## hR3-calcium disilicide, mobile electrons
r²SCAN+SOC results
remark: The undoped crystal's own electrons and holes change the coefficient by 10 μV/K or more up to 10²¹ per cm³ at 300 K, up to 10²¹ at 600 K and up to 10²¹ at 900 K, and the second set's often at heavier doping and lower temperature too. Those values hang on the overlap, and on giving electrons and holes the same relaxation time. r2SCAN can close a real gap
S (300 K, doping 1e+18 cm⁻³): -36 uV/K
S (300 K, doping 1e+19 cm⁻³): -36 uV/K
S (300 K, doping 1e+20 cm⁻³): -37 uV/K
S (300 K, doping 1e+21 cm⁻³): -34 uV/K

## La2SnO2S3 in Pnma, electrons
r²SCAN+SOC results
S (300 K, doping 1e+18 cm⁻³): -419 uV/K
S (300 K, doping 1e+19 cm⁻³): -228 uV/K
S (300 K, doping 1e+20 cm⁻³): -75 uV/K
S (300 K, doping 1e+21 cm⁻³): -49 uV/K

## BaP3Pt2 in P21/c, #14, mobile electrons
HSE06+SOC results
S (300 K, doping 1e+18 cm⁻³): -544 uV/K
S (300 K, doping 1e+19 cm⁻³): -348 uV/K
S (300 K, doping 1e+20 cm⁻³): -170 uV/K
S (300 K, doping 1e+21 cm⁻³): -53 uV/K

## Ca6SeTe5 in C2/m, #12, mobile electrons
HSE06+SOC results
S (300 K, doping 1e+18 cm⁻³): -480 uV/K
S (300 K, doping 1e+19 cm⁻³): -285 uV/K
S (300 K, doping 1e+20 cm⁻³): -114 uV/K
S (300 K, doping 1e+21 cm⁻³): -25 uV/K

## strontium diselenite in P-1, #2, mobile electrons
r²SCAN+SOC results
S (300 K, doping 1e+18 cm⁻³): -659 uV/K
S (300 K, doping 1e+19 cm⁻³): -461 uV/K
S (300 K, doping 1e+20 cm⁻³): -264 uV/K
S (300 K, doping 1e+21 cm⁻³): -80 uV/K

## As2BaGe2 in P42mc, #105, valence-band holes
HSE06+SOC results
S (300 K, doping 1e+18 cm⁻³): 325 uV/K
S (300 K, doping 1e+19 cm⁻³): 146 uV/K
S (300 K, doping 1e+20 cm⁻³): 43 uV/K

## NaCl-type barium monoselenide, valence-band holes
HSE06+SOC results
S (300 K, doping 1e+18 cm⁻³): 523 uV/K
S (300 K, doping 1e+19 cm⁻³): 327 uV/K
S (300 K, doping 1e+20 cm⁻³): 151 uV/K
S (300 K, doping 1e+21 cm⁻³): 78 uV/K

## AsCuMg in P4/nmm, #129, valence-band holes
HSE06+SOC results
S (300 K, doping 1e+18 cm⁻³): 345 uV/K
S (300 K, doping 1e+19 cm⁻³): 236 uV/K
S (300 K, doping 1e+20 cm⁻³): 96 uV/K
S (300 K, doping 1e+21 cm⁻³): 22 uV/K

## silver indium ditelluride in P-4m2, #115, mobile electrons
HSE06+SOC results
S (300 K, doping 1e+18 cm⁻³): -164 uV/K
S (300 K, doping 1e+19 cm⁻³): -56 uV/K
S (300 K, doping 1e+20 cm⁻³): -48 uV/K

## BiCa3Sb in Pmmn, #59, valence-band holes
HSE06+SOC results
S (300 K, doping 1e+18 cm⁻³): 368 uV/K
S (300 K, doping 1e+19 cm⁻³): 184 uV/K
S (300 K, doping 1e+20 cm⁻³): 66 uV/K
S (300 K, doping 1e+21 cm⁻³): 11 uV/K

## Si2Se3S in Cm, holes
HSE06+SOC results
S (300 K, doping 1e+18 cm⁻³): 616 uV/K
S (300 K, doping 1e+19 cm⁻³): 418 uV/K
S (300 K, doping 1e+20 cm⁻³): 229 uV/K
S (300 K, doping 1e+21 cm⁻³): 72 uV/K

## Sr3Ga2P4 in Pnnm, electrons
HSE06+SOC results
S (300 K, doping 1e+18 cm⁻³): -485 uV/K
S (300 K, doping 1e+19 cm⁻³): -290 uV/K
S (300 K, doping 1e+20 cm⁻³): -117 uV/K
S (300 K, doping 1e+21 cm⁻³): -15 uV/K